DFT results

MgGa2S4 in R-3m (at 300 K) was studied in r2SCAN+rVV10, where its frequency below which heat is carried (50%) equals 77 cm-1 and its frequency below which heat is carried (90%) equals 130 cm-1.